Formula, Symmetry, Case, Method, Remark, Result, experiment
Nb₃Te₀.₂₅Ga₀.₇₅, "Pm-3n, #223", statistically disordered mixed crystal, r²SCAN, -, mean nearest neighbour distances (Nb–Te) 2.95 Å; mean nearest neighbour distances (Nb–Ga) 2.89 Å, -
Na₃HO, "P2₁/m, #11", -, HSE06, -, calculated least direct gap 3.54 eV; calculated band gap with spin-orbit coupling 3.52 eV, -
IrPd3Ge4, Pm, -, r²SCAN, -, interband ε2 (0.5 eV) 48; interband ε2 (0.75 eV) 32; interband ε2 (1 eV) 21; interband ε2 (1.25 eV) 24; interband ε2 (1.5 eV) 24; interband ε2 (2 eV) 21, -
BaPd₂Si, "P6₃/mmc, #194", -, r²SCAN, -, states at the Fermi level per eV per atom of its element (Ba 5d) 0.54; states at the Fermi level per eV per atom of its element (Pd 4d) 0.30; states at the Fermi level per eV per atom of its element (Si 3p) 0.74, -
MgHfPd2Cu2Al2, P-4m2, -, r²SCAN, -, resistivity times mean free path along worst axis 15.4 ×10⁻¹⁶ Ω m², -
Mg₂LaAg, "F-43m, #216", -, PBEsol, without LO-TO splitting, highest zone-center phonon 223 cm-1, -
Cu₂GeTe₃, "Imm2, #44", dilute limit of Ir doping, r²SCAN+rVV10, it replaces Ge, heat of solution at saturation 1.96 eV; change of volume -10.2 Å³ per solute atom, -
W₅Mo₄Fe, "P4/mmm, #123", -, PBEsol, -, magnetic moment 0.22 μB/atom, -
LiTa₃O₈, "C2/c, #15", lithium self-interstitial, DD-RSH-CAM, further charges may be stable, transition level above valence band (+1/0) 5.46 eV; transition level below conduction band (+1/0) 0.62 eV, -
Xe, Im-3m, -, G0W0+BSE, -, binding energy of the lowest direct exciton 1.593 eV; energy of the lowest bright exciton 7.922 eV; refractive index at 589 nm with excitons 1.483, "Xe (solid, Fm-3m): exciton binding energy 1.02 eV (depends on the exciton model applied), refractive index 1.485 (at 589 nm, 80 K)"
Cu2MoCl6, R-3, -, TM, -, calculated band gap 0.00 eV, -
half-Heusler CePtBi, -, -, r²SCAN+rVV10, -, bulk modulus 91 GPa, -